formula	symmetry	functional	result	measured
TaBe3	R-3m	DFT-r2SCAN	convex hull distance ΔE_hull 0.0 meV atom⁻¹; atomisation energy per atom 5.10 eV atom⁻¹; electronic DOS g(E_F) 0.25 per eV per atom; γ_band 2.36 mJ/(mol K²); D_calc 8.32 g/cm³; formation enthalpy with spin-orbit coupling -0.265 eV atom⁻¹	density 8.345 g/cm³ (X-ray density)
Hf4NbC5 (hafnium niobium carbide)	#166	DFT-r2SCAN	convex hull distance ΔE_hull 7 meV atom⁻¹; atomisation energy per atom 8.00 eV atom⁻¹; electronic DOS g(E_F) 0.21 per eV per atom; γ_band 5.0 mJ/(mol K²); D_calc 11.78 g/cm³; formation enthalpy with spin-orbit coupling -1.005 eV atom⁻¹	-
Ba3Mg3Sn8	Immm	DFT-r2SCAN	convex hull distance ΔE_hull 115 meV atom⁻¹; atomisation energy per atom 3.09 eV atom⁻¹; electronic DOS g(E_F) 0.36 per eV per atom; γ_band 11.9 mJ/(mol K²); D_calc 5.29 g/cm³; formation enthalpy with spin-orbit coupling -0.421 eV atom⁻¹	-
CdBi2 intermetallic	#139	r²SCAN+rVV10	convex hull distance ΔE_hull 166 meV atom⁻¹; atomisation energy per atom 1.97 eV atom⁻¹; electronic DOS g(E_F) 0.44 per eV per atom; γ_band 3.12 mJ/(mol K²); D_calc 9.41 g/cm³; formation enthalpy with spin-orbit coupling 0.191 eV atom⁻¹	-
Mn4Ir7Ge6 (manganese iridium germanide)	#229	DFT-r2SCAN	convex hull distance ΔE_hull 43 meV atom⁻¹; atomisation energy per atom 5.42 eV atom⁻¹; electronic DOS g(E_F) 0.32 per eV per atom; γ_band 12.8 mJ/(mol K²); D_calc 12.8 g/cm³; formation enthalpy with spin-orbit coupling -0.351 eV atom⁻¹	-
Sc5In2Bi intermetallic	#140	DFT-r2SCAN	convex hull distance ΔE_hull 61 meV atom⁻¹; atomisation energy per atom 3.91 eV atom⁻¹; electronic DOS g(E_F) 0.69 per eV per atom; γ_band 13.04 mJ/(mol K²); D_calc 5.78 g/cm³; formation enthalpy with spin-orbit coupling -0.502 eV atom⁻¹	-
CaNi3B2	P6/mmm	DFT-r2SCAN	convex hull distance ΔE_hull 30 meV atom⁻¹; atomisation energy per atom 5.09 eV atom⁻¹; electronic DOS g(E_F) 0.42 per eV per atom; γ_band 5.94 mJ/(mol K²); D_calc 6.03 g/cm³	-
Ca5PtGe2 (calcium platinum germanide)	#140	DFT-r2SCAN	convex hull distance ΔE_hull 83 meV atom⁻¹; atomisation energy per atom 3.70 eV atom⁻¹; electronic DOS g(E_F) 0.30 per eV per atom; γ_band 5.68 mJ/(mol K²); D_calc 4.23 g/cm³; formation enthalpy with spin-orbit coupling -0.703 eV atom⁻¹	-
Mg4Pd2Zn intermetallic	#123	DFT-r2SCAN	convex hull distance ΔE_hull 92 meV atom⁻¹; atomisation energy per atom 2.76 eV atom⁻¹; electronic DOS g(E_F) 0.30 per eV per atom; γ_band 4.97 mJ/(mol K²); D_calc 4.91 g/cm³	-
Ca3Pd2Zn9 intermetallic	#71	DFT-r2SCAN	convex hull distance ΔE_hull 20 meV atom⁻¹; atomisation energy per atom 2.38 eV atom⁻¹; electronic DOS g(E_F) 0.40 per eV per atom; γ_band 13.3 mJ/(mol K²); D_calc 6.09 g/cm³	-
PdAu7 intermetallic	#225	DFT-r2SCAN	convex hull distance ΔE_hull 3 meV atom⁻¹; atomisation energy per atom 3.55 eV atom⁻¹; electronic DOS g(E_F) 0.28 per eV per atom; γ_band 5.28 mJ/(mol K²); D_calc 17.95 g/cm³; formation enthalpy with spin-orbit coupling -0.050 eV atom⁻¹	-
CrRu5Al4 intermetallic	#123	DFT-r2SCAN	convex hull distance ΔE_hull 9 meV atom⁻¹; atomisation energy per atom 5.51 eV atom⁻¹; electronic DOS g(E_F) 0.62 per eV per atom; γ_band 14.7 mJ/(mol K²); D_calc 8.37 g/cm³	-
InHfTe2	R3m	r²SCAN+rVV10	convex hull distance ΔE_hull 109 meV atom⁻¹; atomisation energy per atom 4.21 eV atom⁻¹; electronic DOS g(E_F) 0.45 per eV per atom; γ_band 4.28 mJ/(mol K²); D_calc 7.80 g/cm³; formation enthalpy with spin-orbit coupling -0.618 eV atom⁻¹	-
Sc5SbSe4	#71	DFT-r2SCAN	convex hull distance ΔE_hull 44 meV atom⁻¹; atomisation energy per atom 4.93 eV atom⁻¹; electronic DOS g(E_F) 0.57 per eV per atom; γ_band 13.3 mJ/(mol K²); D_calc 5.14 g/cm³; formation enthalpy with spin-orbit coupling -1.654 eV atom⁻¹	-
Rh4PdZn5 intermetallic	#123	DFT-r2SCAN	convex hull distance ΔE_hull 1 meV atom⁻¹; atomisation energy per atom 3.81 eV atom⁻¹; electronic DOS g(E_F) 0.36 per eV per atom; γ_band 8.5 mJ/(mol K²); D_calc 10.47 g/cm³	-
ordered Ca2Mg0.5Zn0.5Ga	#166	DFT-r2SCAN	convex hull distance ΔE_hull 33 meV atom⁻¹; atomisation energy per atom 2.49 eV atom⁻¹; electronic DOS g(E_F) 0.44 per eV per atom; γ_band 4.12 mJ/(mol K²); D_calc 3.17 g/cm³	-
CaSc2Mg intermetallic	#99	DFT-r2SCAN	convex hull distance ΔE_hull 102 meV atom⁻¹; atomisation energy per atom 2.91 eV atom⁻¹; electronic DOS g(E_F) 0.80 per eV per atom; γ_band 7.56 mJ/(mol K²); D_calc 2.30 g/cm³	-
Sc6PdCu2 intermetallic	#71	DFT-r2SCAN	convex hull distance ΔE_hull 49 meV atom⁻¹; atomisation energy per atom 4.31 eV atom⁻¹; electronic DOS g(E_F) 0.86 per eV per atom; γ_band 18.18 mJ/(mol K²); D_calc 4.68 g/cm³	-
CoNiSi (cobalt nickel silicide)	#62	DFT-r2SCAN	convex hull distance ΔE_hull 6 meV atom⁻¹; atomisation energy per atom 5.10 eV atom⁻¹; electronic DOS g(E_F) 0.53 per eV per atom; γ_band 3.75 mJ/(mol K²); D_calc 7.58 g/cm³	-
Ca2FeGe2 (calcium iron germanide)	#12	DFT-r2SCAN	convex hull distance ΔE_hull 102 meV atom⁻¹; atomisation energy per atom 3.82 eV atom⁻¹; electronic DOS g(E_F) 0.16 per eV per atom; γ_band 1.85 mJ/(mol K²); D_calc 4.32 g/cm³	-
Ac2AgNiO6 (actinium silver nickel oxide)	#14	r²SCAN+U	convex hull distance ΔE_hull 76 meV atom⁻¹; electronic DOS g(E_F) 0.15 per eV per atom; γ_band 3.5 mJ/(mol K²); D_calc 9.12 g/cm³; formation enthalpy with spin-orbit coupling -2.199 eV atom⁻¹	-
BiPdIn2S6 (bismuth palladium indium sulfide)	#11	r²SCAN+rVV10	convex hull distance ΔE_hull 122 meV atom⁻¹; atomisation energy per atom 3.55 eV atom⁻¹; electronic DOS g(E_F) 0.09 per eV per atom; γ_band 2.1 mJ/(mol K²); D_calc 4.96 g/cm³; formation enthalpy with spin-orbit coupling -0.451 eV atom⁻¹	-
Ti4C2As	#63	DFT-r2SCAN	convex hull distance ΔE_hull 31 meV atom⁻¹; atomisation energy per atom 6.26 eV atom⁻¹; electronic DOS g(E_F) 0.37 per eV per atom; γ_band 6.02 mJ/(mol K²); D_calc 5.37 g/cm³	-
MnNi3 intermetallic	#139	DFT-r2SCAN	convex hull distance ΔE_hull 29 meV atom⁻¹; atomisation energy per atom 4.47 eV atom⁻¹; electronic DOS g(E_F) 0.62 per eV per atom; γ_band 5.84 mJ/(mol K²); D_calc 8.56 g/cm³	-